{"compound": "iron(III) fluoride (FeF3)", "space_group": "P63/m, hexagonal", "method": "the RPA on the spins' coupling (on r²SCAN+U's orbitals)", "RPA energy difference ΔE = E(AFM) − E(FM) [meV per magnetic atom]": -60, "RPA superexchange coupling across one anion [meV]": -15.0}